Calculated properties

crystal, space group, case, functional, trapping energy E_trap [eV], trap level above the valence band edge [eV], structural distortion energy ΔE_dist [eV], hopping energy barrier E_hop [eV]
B-diniobium pentoxide, "C2/c, monoclinic", self-trapped hole polaron, DFT-r2SCAN, 0.43, 1.44, 1.01, 0.21